Computed values

When the (110) surface of Ti2TcOs (Fm-3m) is calculated with r²SCAN+rVV10, the surface energy is 3.23 J/m2.

We ran r²SCAN+rVV10 on Hg2SnSiAs4 (121) (I-4) and found that its surface energy is 0.66 J/m2.

When the (110) surface of Al2TeS2 (I41md) is calculated with r²SCAN, the surface energy is 0.55 J/m2.

When orthorhombic Cr2B (111) (Cr-terminated, with 2 Cr beneath) is calculated with r²SCAN, the surface energy is 3.33 J/m2.

We ran TM on Sc2TiB6 (10-10) (P6/mmm) (4.6 Å thick film) (remark: doubtful: it includes the strain energy of another functional's geometry) and found that its surface energy is 3.30 J/m2.

When PbI2Cl2 (210) (C2/c) is calculated with r²SCAN+rVV10 (remark: perhaps lowered by a distortion), the surface energy is 0.14 J/m2.

We ran r²SCAN on Na2PtH2F8 (110) (C2/m) and found that its surface energy is 0.23 J/m2.

We ran r²SCAN+rVV10 on Ba8IrO2 (021) (C2/m) and found that its surface energy is 0.36 J/m2.